First-principles data

Q: What does PET-MAD-S 1.6+D3(BJ) (machine-learned potential) give for cubic SiC₂N₄ in Pn3̄m?
A: The unit cell volume is 290.3 Å³ and the number of atoms in the cell is 14.

Q: What does SCAN+rVV10 give for In2GaAl2Sb5 in Imm2?
A: The unit cell volume is 619.7 Å³ and the number of formula units Z is 2.

Task: estimate the GFN1-xTB (tight binding) result for triclinic AlGa₅P₅As in P1.
Answer: volume of the unit cell 283.7 Å³ and number of atoms in the cell 12

Task: estimate the r2SCAN result for rhombohedral In₄Pt₃Ba in R3̄m.
Answer: cell volume V (hexagonal axes, Z = 3) 604.6 Å³ and volume per atom 25.19 Å³

Task: estimate the r2SCAN result for diamond cubic Sn.
Answer: unit cell volume 283.0 Å³ and number of atoms in the cell 8

Q: What does PBE give for rhombohedral ScGaN₂ in R3m?
A: The unit-cell volume (hexagonal axes) is 160.6 Å³ and the number of formula units Z is 3.

Task: estimate the PET-MAD-S 1.6+D3(BJ) (machine-learned potential) result for orthorhombic Ti₃N₄ in Pnma.
Answer: unit-cell volume 276.8 Å³, number of formula units Z 4 and volume per atom 9.884 Å³

Task: estimate the r2SCAN+D4 result for monoclinic beta-MoO₃.
Answer: unit-cell volume (16 atoms) 211.2 Å³ and volume per atom 13.20 Å³

Q: What does r2SCAN give for monoclinic AlScPbS₄ in C2/m?
A: The unit cell volume is 688.8 Å³ and the number of formula units Z is 4.

Q: What does HSE06 give for tetragonal TiLi₂SiO₅ in P4/nmm?
A: The cell volume (18 atoms) is 181.8 Å³ and the volume per atom is 10.10 Å³.

Task: estimate the PBEsol result for cubic ZrHf₃N₄ in Pm3̄m.
Answer: conventional cell volume 91.50 Å³ and number of formula units Z 1

Q: What does HSE06 give for MnFe2Ni2Ir7 in Cmm2 (remark: doubtful)?
A: The unit-cell volume (Z = 4) is 652.0 Å³ and the volume per atom is 13.58 Å³.